First-principles data

Na6ZnS4 in P6_3mc by r2SCAN -> highest lattice vibrational frequency 327 cm⁻¹, highest zone-center longitudinal optical phonon frequency 327 cm⁻¹, mean phonon frequency 173 cm⁻¹, T_D derived from the average phonon frequency 332 K, max. phononic bandgap width 15 cm⁻¹, phonon zero-point energy E_ZP 32.2 meV/atom
β-Ga2O3 in C2/m by HSE06 -> computed electronic band gap 4.2 eV [observed: band gap 4.8 eV (β, 298 K)]
Rh4Zn3Sn in P4/mmm by r2SCAN -> N_4d(E_F) of Rh in states/(eV·Rh atom) 0.46, N_3d(E_F) of Zn in states/(eV·Zn atom) 0.012, N_5s(E_F) of Sn in states/(eV·Sn atom) 0.031, N_5p(E_F) of Sn in states/(eV·Sn atom) 0.14
beta-KBiS2, Ba dopant on a K site (Ba_K), under the most favorable growth conditions for the defect by r2SCAN+rVV10 with HSE06 band edges -> E_f(q = +1, E_F = E_VBM) -1.29 eV, E_f(q = 0, E_F = E_VBM) 0.84 eV
KTiF2Cl2 in P4/mmm by r2SCAN+rVV10 -> computed electronic band gap 0.0 eV
Pt3CuZn4 in I4/mmm by r2SCAN -> hyperbolic bandwidth 0.00 eV, interband ε_2 averaged over 800–2500 nm 27
Li6MgBr2Cl6 in Fm-3m by r2SCAN shifted to the HSE06 gap -> absorption threshold for vertical transitions at α = 10 μm⁻¹ 7.89 eV, α_dir(589 nm) 0.00 per μm, ideal PCE at 0.5 μm absorber thickness (direct transitions only) 0.0 %
stillwellite-type BaBPO5, C dopant on an O site (C_O), 6c position, (x, y, z) = (0.14, 0.32, 0.96) by r2SCAN with HSE06 band edges -> no. of unpaired e⁻ (charge +2) 0.00, no. of unpaired e⁻ (charge +1) 1, no. of unpaired e⁻ (charge 0) 0.00, no. of unpaired e⁻ (charge -1) 1, no. of unpaired e⁻ (charge -2) 0.00
TiNiPdIn in F-43m by r2SCAN (remark: metallic, and in good metals electrons carry most of the heat) -> Pugh's ductility index (B/G) 4.51, speed of longitudinal sound waves 4.81 km/s, transverse acoustic velocity 1.99 km/s, average acoustic velocity 2.25 km/s, T_Debye 270 K, minimal lattice thermal conductivity (k_min) 0.79 W m-1 K-1
Ba2Mg3Pt2 in C2/m by r2SCAN -> CIE L* 78, CIE 1976 a* coordinate 0.00, b* (CIELAB color) 10, CIE 1976 a,b chroma 10
BaCuZn4 in C2/m by r2SCAN -> closest Cu–Zn contact distance 2.43 angstrom, minimum Zn–Zn interatomic distance 2.48 angstrom, closest Ba–Zn contact distance 3.29 angstrom
Ca3SiO5 in P6_3mc, electrons by HSE06 with spin–orbit coupling -> S at carrier concentration 1e+18 cm⁻³ and T = 900 K -545 uV/K, S at carrier concentration 1e+19 cm⁻³ and T = 900 K -348 uV/K, S at carrier concentration 1e+20 cm⁻³ and T = 900 K -165 uV/K
Mg4MnV3(PO4)4(OH)F3 in P1 by r2SCAN+U -> ρ 3.12 g/cm^3, energy above the lowest-energy combination of other phases 60 meV/atom
Ba2OF2 in P4_2/mcm by r2SCAN shifted to the HSE06 gap -> n(E ⊥ c) at 589 nm 1.68, refractive index along the c axis at 589 nm 1.71
Sr5Si2N6 in C2/c by r2SCAN shifted to the HSE06 gap -> refractive index along c* at a wavelength of 589 nm 2.24, refractive index n along [100] at λ = 589 nm 2.29, refractive index for 589 nm light polarised parallel to the b-axis 2.31
LuSe2 in Pmmn, -1.5% uniaxial strain along [100] by PBEsol -> volume 21 A^3/atom
Li2BeSiS4 in I-4 by r2SCAN -> avg. Bader charge (Li) 0.89 e, avg. Bader charge (Be) 1.68 e, avg. Bader charge (Si) 2.71 e, avg. Bader charge (S) -1.54 e
Mg3Pt2AuGa3 in P-62m by HSEsol -> volume 17 A^3/atom
YSc2Pd4Ga in R-3m by r2SCAN -> electric field gradient (EFG) V_zz at yttrium nuclei -1.28 ×10²¹ V/m², Y-site field-gradient asymmetry parameter 0.00, electric field gradient (EFG) V_zz at scandium nuclei 3.70 ×10²¹ V/m², Sc-site field-gradient asymmetry parameter 0.00, abs(C_Q) for Sc 19.7 MHz, position of the highest-frequency peak in the scandium NQR spectrum 4.21 MHz
hexagonal Rb3Sb in P63/mmc by r2SCAN+rVV10 (remark: has imaginary modes) -> most negative phonon frequency -13 cm⁻¹, highest lattice vibrational frequency 109 cm⁻¹, highest zone-center longitudinal optical phonon frequency 109 cm⁻¹
C-type Lu2Si2O7, Al dopant on a Si site (Al_Si) by HSE06 -> E_ZPL (electron capture, initial charge 0) 5.32 eV, relaxation energy for electron capture in charge state 0 1.31 eV, average phonon energy for electron capture in charge state 0 63 meV, lower limit of the Huang-Rhys parameter for electron capture at q = 0 20.9, classical ΔE_b for nonradiative electron capture at charge 0 3.09 eV, PL peak position for radiative electron capture by the 0 charge state 4.02 eV
Sm4EuNi3C in P2_1/m by r2SCAN -> ρ 7.64 g/cm^3, energy above the lowest-energy combination of other phases 81 meV/atom, DOS at the Fermi level 0.68 per eV per atom
CaBe2Ge2-type SrPd2Sb2(101) slab by r2SCAN -> γ_surf 0.7 J/m2
Ba2Au2Al6Si3 in I4mm by r2SCAN -> resistivity–mean free path product along the worst axis 75.0 ×10⁻¹⁶ Ω m²
ordered BaMg0.5Zn0.5Bi2 in I-4m2 by r2SCAN+rVV10 -> N_5d(E_F) of Ba in states/(eV·Ba atom) 0.20, N_3d(E_F) of Zn in states/(eV·Zn atom) 0.001, N_6s(E_F) of Bi in states/(eV·Bi atom) 0.003, N_6p(E_F) of Bi in states/(eV·Bi atom) 0.14
Ta6MnGa2 in P-62m by r2SCAN -> avg. Bader charge (Ta) 0.58 e, avg. Bader charge (Mn) -1.24 e, avg. Bader charge (Ga) -1.11 e
Ti5NbRu6 in Immm by r2SCAN -> number of 3d electrons per titanium atom in filled states 2.7, centre of gravity of the occupied Ti 3d states with respect to the Fermi energy -2.94 eV, number of 4d electrons per niobium atom in filled states 4.1, centre of gravity of the occupied Nb 4d states with respect to the Fermi energy -3.63 eV, number of 4d electrons per ruthenium atom in filled states 7.4, centre of gravity of the occupied Ru 4d states with respect to the Fermi energy -3.32 eV
wurtzite ZnO, complex of a N dopant on an O site and a N dopant on an O site (N_O–N_O) by HSE06 -> binding energy (Fermi level in the middle of the gap, positive = bound) 1.88 eV, binding energy (Fermi level at the conduction band minimum, positive = bound) -0.47 eV, binding energy (neutral defects, positive = bound) 0.16 eV
Ir6CdAl5 in Cmmm by HSE06 (remark: doubtful: it includes the strain energy of another functional's geometry) -> ΔH_f -0.9 eV/atom
CoNiPd14 in Amm2 by r2SCAN -> Drude plasma energy ħΩ_p 4.69 eV, √⟨v_F²⟩ 3.42 ×10⁵ m/s, resistivity–mean free path product (ρλ) 10.1 ×10⁻¹⁶ Ω m², minimum unscreened plasma frequency 3.91 eV, ħω_p (max) 5.26 eV, ρλ product along the best axis 8.20 ×10⁻¹⁶ Ω m²
MgMn2(BO3)2 in R-3, temperature: 600 K by r2SCAN+U -> phonon thermal conductivity along the a axis 2.5 W m-1 K-1, lattice thermal conductivity along the b axis 2.5 W m-1 K-1, κ_L along c 2.3 W m-1 K-1
Rb2Pa(IO3)6 in R-3 by r2SCAN -> local magnetic moment on Pa 0.80 μ_B